Computed values

## ordered In0.5Ga0.5S0.5Se0.5 in P3m1
PBE+D3(BJ) results
unit cell volume (16 atoms): 406.0 Å³
volume per atom: 25.38 Å³

## I-AuBr in I4_1/amd
PBE+D3(BJ) results
unit cell volume: 447.8 Å³
number of atoms in the cell: 16

## SrGaSb in P3m1
r2SCAN meta-GGA results
unit cell volume (3 atoms): 88.84 Å³

## Au2Bi2O2SSe in P4mm
DFT-LDA results
unit cell volume (8 atoms): 142.4 Å³

## KGd(CO3)2 in C2/c
r2SCAN meta-GGA results
unit cell volume: 543.2 Å³
number of formula units Z: 4

## HfFeAl2 in P2_1/m
r2SCAN meta-GGA results
unit cell volume: 126.7 Å³
number of atoms in the cell: 8

## CsSrF3 in Pm-3m
r2SCAN meta-GGA results
unit cell volume (Z = 1): 108.1 Å³
volume per atom: 21.63 Å³

## V2O5 in C2/m
PBE+U results
remark: doubtful: it relaxed to a cell whose proportions differ from the given one's by over 8%
unit cell volume: 192.9 Å³
number of formula units Z: 2

## Mo2CoNi in I4/mmm
r2SCAN meta-GGA results
unit cell volume (8 atoms): 103.8 Å³

## Sr24YSi7O8 in Pm
r2SCAN+rVV10 results
unit cell volume (Z = 1): 1043 Å³
volume per atom: 26.08 Å³

## CsYCoO4 in R-3
r2SCAN+U results
unit cell volume (hexagonal axes, 42 atoms): 830.3 Å³

## h-BN
GFN1-xTB (tight binding) results
unit cell volume: 36.73 Å³
number of formula units Z: 2
volume per atom: 9.183 Å³

## Sc3CoC4 in Immm
DFT (PBEsol) results
unit cell volume: 172.3 Å³
number of formula units Z: 2

## InBN2 in P-4m2
revPBE results
unit cell volume (Z = 1): 41.69 Å³

## TiWCu4 in F-43m
DFT (PBE) results
unit cell volume (Z = 4): 320.2 Å³

## Al2SbI in P-6m2
DFT-LDA results
unit cell volume (Z = 2): 249.0 Å³